Simulation summary

Q: What does the study of doping limits (r2SCAN, against HSE06's band edges) give for chalcopyrite CuAlTe2?
A: The p-type doping limit relative to the valence band maximum is -0.30 eV and the depth of the n-type pinning level below the bottom of the conduction band is 1.31 eV.

Task: estimate the the study of doping limits (r2SCAN+rVV10, against HSE06's band edges) result for Sn3O4 (P21/c).
Answer: p-type doping limit relative to the valence band maximum 0.11 eV, depth of the n-type pinning level below the bottom of the conduction band -0.30 eV and doping limit (lesser of n-type and p-type) -0.30 eV

Task: estimate the the study of doping limits (r2SCAN, against HSE06's band edges) result for CuBSeS (I212121).
Answer: p-type doping limit relative to the valence band maximum -0.74 eV and depth of the n-type pinning level below the bottom of the conduction band 1.77 eV

Q: What does the study of doping limits (r2SCAN, against HSE06's band edges) give for ordered SrMg0.5Zn0.5SbF (P-4m2)?
A: The p-type doping limit relative to the valence band maximum is -0.36 eV and the depth of the n-type pinning level below the bottom of the conduction band is 0.51 eV.